Simulation summary

At the r2SCAN meta-GGA level, ordered Cs2K0.5Li0.5GaF6 in R-3m, #166 shows a maximum polar-mode LO frequency ω_LO of 567 1/cm.
At the r2SCAN meta-GGA level, O8ScSe2V in P2_1/c, #14 shows a maximum polar-mode LO frequency ω_LO of 990 1/cm.
According to r2SCAN meta-GGA, O12ScY7 in C2/c, #15 has a maximum polar-mode LO frequency ω_LO of 630 1/cm.
According to r2SCAN meta-GGA, BaO5Sr2Ti in Immm, #71 has a maximum polar-mode LO frequency ω_LO of 667 1/cm.
According to r2SCAN meta-GGA, AgSTl in Pnma, #62 has a maximum polar-mode LO frequency ω_LO of 265 1/cm.
At the r²SCAN and r²SCAN+rVV10 level, ordered Bi2Se1.5S1.5 in Pmc2_1, #26 shows a maximum polar-mode LO frequency ω_LO of 280 1/cm.